Compound  Space group  Case  Functional  Remark  Result
Sr2InTaO6  P21/c  F on O's site, site 4e at 0.19 0.02 0.26, in the growth that favours it most  r2SCAN with HSE06 band edges  further charges may be stable  defect formation energy ΔH_D,q (q = +1, E_F = E_V) -2.58 eV; defect formation energy ΔH_D,q (q = 0, E_F = E_V) 2.31 eV; defect formation energy ΔH_D,q (q = -1, E_F = E_V) 7.38 eV
YAuS2  R-3m  Cr_{Y}, growth conditions most conducive to defect formation  r2SCAN+rVV10 with HSE06 band edges  -  defect formation energy ΔH_D,q (q = 0, E_F = E_V) 0.50 eV; defect formation energy ΔH_D,q (q = -1, E_F = E_V) 2.78 eV; defect formation energy ΔH_D,q (q = -2, E_F = E_V) 6.07 eV
Ag2P3  C2/m  Si on P's site, site 4i at 0.32 0 0.03, in the growth that favours it most  r2SCAN with HSE06 band edges  -  defect formation energy ΔH_D,q (q = 0, E_F = E_V) 1.34 eV; defect formation energy ΔH_D,q (q = -1, E_F = E_V) 1.37 eV
clinopyroxene ZnSiO3  C2/c  Zn vacancy, site 4e at 0 0.77 0.25, in the growth that favours it most  r2SCAN with HSE06 band edges  -  defect formation energy ΔH_D,q (q = +2, E_F = E_V) 2.31 eV; defect formation energy ΔH_D,q (q = +1, E_F = E_V) 3.77 eV; defect formation energy ΔH_D,q (q = 0, E_F = E_V) 4.88 eV; defect formation energy ΔH_D,q (q = -1, E_F = E_V) 5.08 eV; defect formation energy ΔH_D,q (q = -2, E_F = E_V) 7.37 eV
ScPSe3S  P-1  interstitial H, in the growth that favours it most  r2SCAN+rVV10 with HSE06 band edges  -  defect formation energy ΔH_D,q (q = +1, E_F = E_V) 0.26 eV; defect formation energy ΔH_D,q (q = 0, E_F = E_V) 2.20 eV; defect formation energy ΔH_D,q (q = -1, E_F = E_V) 2.87 eV
Er3CuSnS7  P63  N_{S}, 2b position, (x, y, z) = (1/3, 2/3, 0.82), growth chemical potentials giving the defect its lowest E_form  r2SCAN with HSE06 band edges  further charges may be stable  defect formation energy ΔH_D,q (q = 0, E_F = E_V) 2.72 eV; defect formation energy ΔH_D,q (q = -1, E_F = E_V) 3.54 eV
chalcopyrite InGaP2  I-42d  Ga_{i}, growth conditions most conducive to defect formation  r2SCAN with HSE06 band edges  further charges may be stable  defect formation energy ΔH_D,q (q = +3, E_F = E_V) 1.32 eV; defect formation energy ΔH_D,q (q = +2, E_F = E_V) 1.54 eV; defect formation energy ΔH_D,q (q = +1, E_F = E_V) 2.09 eV; defect formation energy ΔH_D,q (q = 0, E_F = E_V) 4.04 eV
γ-Ca2SiO4  -  Al_{Si}, growth conditions most conducive to defect formation  r2SCAN with HSE06 band edges  further charges may be stable  defect formation energy ΔH_D,q (q = +1, E_F = E_V) 1.46 eV; defect formation energy ΔH_D,q (q = 0, E_F = E_V) 1.10 eV; defect formation energy ΔH_D,q (q = -1, E_F = E_V) 2.97 eV
ZnTaO3F  P-1  Eu_{Zn}, growth conditions most conducive to defect formation  r2SCAN with HSE06 band edges  -  defect formation energy ΔH_D,q (q = +2, E_F = E_V) -2.77 eV; defect formation energy ΔH_D,q (q = +1, E_F = E_V) -1.92 eV; defect formation energy ΔH_D,q (q = 0, E_F = E_V) 1.80 eV
Zn3BeSe4  I-42m  V_{Se}, growth conditions most conducive to defect formation  r2SCAN with HSE06 band edges  -  defect formation energy ΔH_D,q (q = +2, E_F = E_V) -0.48 eV; defect formation energy ΔH_D,q (q = +1, E_F = E_V) 1.21 eV; defect formation energy ΔH_D,q (q = 0, E_F = E_V) 2.02 eV; defect formation energy ΔH_D,q (q = -1, E_F = E_V) 4.69 eV; defect formation energy ΔH_D,q (q = -2, E_F = E_V) 7.17 eV; defect formation energy ΔH_D,q (q = -3, E_F = E_V) 10.86 eV
Cu2Al2Te3Se  C2  N on Se's site, in the growth that favours it most  r2SCAN+rVV10 with HSE06 band edges  -  defect formation energy ΔH_D,q (q = 0, E_F = E_V) 2.92 eV; defect formation energy ΔH_D,q (q = -1, E_F = E_V) 2.98 eV
cubic BAs  F-43m  Li_{i}, growth conditions most conducive to defect formation  r2SCAN with HSE06 band edges  -  defect formation energy ΔH_D,q (q = +1, E_F = E_V) 1.43 eV; defect formation energy ΔH_D,q (q = 0, E_F = E_V) 3.21 eV
Ba3SrZn2W2O12  R3m  Li_{Zn}, 3a position (0, 0, 0.63), optimal growth conditions for forming this defect  r2SCAN with HSE06 band edges  -  defect formation energy ΔH_D,q (q = -1, E_F = E_V) 1.83 eV
Sr6SnO8  Fm-3m  O vacancy, site 24e at 0.21 0 0, in the growth that favours it most  r2SCAN with HSE06 band edges  further charges may be stable  defect formation energy ΔH_D,q (q = +2, E_F = E_V) -3.62 eV; defect formation energy ΔH_D,q (q = +1, E_F = E_V) -1.14 eV; defect formation energy ΔH_D,q (q = 0, E_F = E_V) 1.73 eV
Sr2YAlTe5  Cmc21  Y_{Sr}, 4a position (0, 0.12, 0.36), optimal growth conditions for forming this defect  r2SCAN+rVV10 with HSE06 band edges  further charges may be stable  defect formation energy ΔH_D,q (q = +1, E_F = E_V) -0.77 eV; defect formation energy ΔH_D,q (q = 0, E_F = E_V) 0.97 eV
berlinite (AlPO4)  -  Li_{i}, growth conditions most conducive to defect formation  r2SCAN with HSE06 band edges  further charges may be stable  defect formation energy ΔH_D,q (q = +1, E_F = E_V) -3.49 eV; defect formation energy ΔH_D,q (q = 0, E_F = E_V) 2.46 eV
C8H8O2  P21/c  V_{H}, Wyckoff 4e, x = 0.39, y = 0.67, z = 0.68, equilibrated with the competing phases the compound would decompose into  r2SCAN+rVV10 with HSE06 band edges  -  defect formation energy ΔH_D,q (q = +1, E_F = E_V) 0.54 eV; defect formation energy ΔH_D,q (q = 0, E_F = E_V) 1.78 eV; defect formation energy ΔH_D,q (q = -1, E_F = E_V) 3.69 eV
Li2Mg2(SO4)3  Pbcn  Li_{Mg}, growth conditions most conducive to defect formation  r2SCAN with HSE06 band edges  further charges may be stable  defect formation energy ΔH_D,q (q = 0, E_F = E_V) 0.92 eV; defect formation energy ΔH_D,q (q = -1, E_F = E_V) 3.03 eV
orthorhombic La2TiO5  -  Cl_{O}, 4c position, (x, y, z) = (0.26, 0.25, 0.38), growth chemical potentials minimizing the defect's E_form  r2SCAN with HSE06 band edges  -  defect formation energy ΔH_D,q (q = +1, E_F = E_V) -2.39 eV; defect formation energy ΔH_D,q (q = 0, E_F = E_V) 1.70 eV; defect formation energy ΔH_D,q (q = -1, E_F = E_V) 5.96 eV
Bi12GeO20  I23  Bi_{Ge}, growth conditions most conducive to defect formation  r2SCAN with HSE06 band edges  -  defect formation energy ΔH_D,q (q = -1, E_F = E_V) 2.59 eV
HfO2  Pca21  Mg_{i}, growth conditions most conducive to defect formation  r2SCAN with HSE06 band edges  further charges may be stable  defect formation energy ΔH_D,q (q = +2, E_F = E_V) -4.93 eV
M-YTaO4  C2/c  Co_{Ta}, growth conditions most conducive to defect formation  r2SCAN with HSE06 band edges  -  defect formation energy ΔH_D,q (q = +3, E_F = E_V) -0.16 eV; defect formation energy ΔH_D,q (q = +1, E_F = E_V) 1.66 eV; defect formation energy ΔH_D,q (q = 0, E_F = E_V) 2.64 eV; defect formation energy ΔH_D,q (q = -1, E_F = E_V) 4.00 eV; defect formation energy ΔH_D,q (q = -2, E_F = E_V) 6.46 eV
triclinic CaSi2O5  -  Al_{Si}, 1a position (0, 0, 0), optimal growth conditions for forming this defect  r2SCAN with HSE06 band edges  further charges may be stable  defect formation energy ΔH_D,q (q = 0, E_F = E_V) 0.89 eV; defect formation energy ΔH_D,q (q = -1, E_F = E_V) 2.51 eV
Cu2CdGeTe3S  Cm  Te_{S}, growth conditions most conducive to defect formation  r2SCAN+rVV10 with HSE06 band edges  -  defect formation energy ΔH_D,q (q = 0, E_F = E_V) 0.01 eV